Simulation summary

| Crystal | Symmetry | Case | Theory | Remark | E_vac − E_CBM [eV] |
|---|---|---|---|---|---|
| Ca6 Se1 Te5 | C2/m | (010) slab, slab thickness = 13.2 Å | DFT (r2SCAN) | - | 2.82 |
| As2 Cu1 O8 Sr2 | C2/m | (310) slab, 3 O termination above O, from the bulk band edges | DFT (r2SCAN) | - | 5.12 |
| H2 I3 O9 Rb1 | P1 | (001) slab, IO (out of IO2) termination above H (out of HI) and O, from the bulk band edges | hybrid DFT (HSE06) | - | 2.01 |
| Ga2TeSe | - | sheet, two layers, turned 180°, Se over a hollow | DFT (r2SCAN) | doubtful | 3.67 |
| ordered Sc0.25Al0.75N | Cm | (11-1) slab, Al2N2 termination above ScAlN2, from the bulk band edges | hybrid DFT (HSE06) | - | 2.02 |
| Bi1 O1 Se1 | I4/mmm | (103) slab, OSe termination above 2 Bi, from the bulk band edges | hybrid DFT (HSE06) | - | 4.20 |
| Ca1 O2 | C2/c | (010) slab, slab thickness = 3.5 Å | DFT-PBEsol | - | 2.30 |
| Cu4TiTe4 | I-42m | (101) surface, ending in half a plane of Cu over Te, from the bulk band edges | hybrid DFT (HSE06) | - | 3.53 |
| Cu1 Ni1 S3 Sb1 | P212121 | (010) slab, slab thickness = 7.4 Å | DFT (LDA) | - | 5.23 |
| O3 Sn2 | C2/m | two-dimensional structure, layer number N = 1 | HSE06+D3(BJ) | - | 3.02 |
| Eu1 Ge1 Li2 S4 | I-42m | (100) slab, 2 S termination above Li2EuGe, from the bulk band edges | hybrid DFT (HSE06) | - | 4.12 |
| C8HN4O2Rb | P21/c | (001) slab, N termination above C, from the bulk band edges | hybrid DFT (HSE06) | - | 4.80 |
| Al1 As1 Ga1 N1 | Pmn21 | (100) slab, slab thickness = 6.9 Å | HISS | - | 3.39 |
| Te3 Y2 | Fddd | (001) slab, slab thickness = 12.9 Å | DFT (LDA) | - | 4.23 |
| AgAlTeSe | I212121 | (101) surface, ending in Ag over Se, from the bulk band edges | r2SCAN+rVV10 | - | 4.06 |
| Rb2C6O4Br2·2H2O | P21/c | (11-1) slab, Br (out of BrH) termination above a half-occupied layer of Rb2O2, H (out of BrH) and OH, from the bulk band edges | hybrid DFT (HSE06) | - | 3.13 |